Simulation summary

At the r2SCAN shifted to the HSE06 gap level, BiCdO3 (space group R3, rhombohedral) shows a refractive index perpendicular to the c axis at 589 nm of 2.87 and a refractive index n_c at 589 nm of 2.53. According to r2SCAN+rVV10 shifted to the HSE06 gap, lithium lead iodide (LiPbI3) (space group P21/m, monoclinic) has an index of refraction at 589 nm along a principal axis tilted 6° from a of 2.32, a refractive index n for 589 nm light polarised almost normal to the a–b plane of 2.38 and a n_b(589 nm) of 2.42. According to r2SCAN+rVV10 shifted to the HSE06 gap, CeS2Br2 (space group C2/m, monoclinic) has a refractive index n for 589 nm light polarised almost normal to the a–b plane of 2.41, an index of refraction at 589 nm along a principal axis tilted 8° from a of 2.71 and a n_b(589 nm) of 4.07. According to r2SCAN+U shifted to the HSE06 gap, Ba5Mo2O10 (space group Cc) has a refractive index at 589 nm for light polarized almost perpendicular to the bc plane of 2.17, a n_b(589 nm) of 2.19 and a n at 589 nm along the indicatrix axis 6° from the crystallographic c axis of 2.31. According to r2SCAN+rVV10 shifted to the HSE06 gap, RbCdP (space group P63/mmc) has a refractive index perpendicular to the c axis at 589 nm of 3.11 and a refractive index n_c at 589 nm of 2.39. According to r2SCAN+rVV10 shifted to the HSE06 gap, KErSnI6 (space group P312, trigonal) has a refractive index perpendicular to the c axis at 589 nm of 2.30 and a refractive index n_c at 589 nm of 2.19. According to r2SCAN shifted to the HSE06 gap, RbCr(SeO4)2 (space group P-3, trigonal) has a refractive index perpendicular to the c axis at 589 nm of 1.74 and a refractive index n_c at 589 nm of 1.73. At the r2SCAN+U shifted to the HSE06 gap level, Na2MgCo3O8 (space group C2/m) shows a refractive index n for 589 nm light polarised almost normal to the a–b plane of 2.19, an index of refraction at 589 nm along a principal axis tilted 3° from a of 2.68 and a n_b(589 nm) of 2.76.